Task: estimate the r2SCAN result for SnNi₂Co₂Mn₂ScSb₂ (No. 119).
Answer: heat of formation -0.36 eV per atom

Q: What does r2SCAN give for InAu₈Sb₄ (No. 2)?
A: The heat of formation is -0.01 eV per atom.

Task: estimate the r2SCAN result for Ga₄CuCa₅ (No. 123).
Answer: heat of formation -0.38 eV per atom

Q: What does r2SCAN give for LiEu₂CN₂I₃ (No. 227)?
A: The heat of formation is -1.38 eV per atom.

Task: estimate the r2SCAN result for a random alloy of BaIr0.25Rh0.75In2 (Cmcm).
Answer: heat of formation -0.57 eV per atom

Task: estimate the rVV10 result for Fe₂Ta (No. 194).
Answer: heat of formation -0.23 eV per atom
In the lab, it shows a formation enthalpy of -57.8 kJ/mol.

Task: estimate the r2SCAN+rVV10 result for Ge₂Te (No. 164).
Answer: heat of formation 0.04 eV per atom

Task: estimate the r2SCAN result for Ga₂ZnIr₂TiLi₂ (No. 115).
Answer: heat of formation -0.61 eV per atom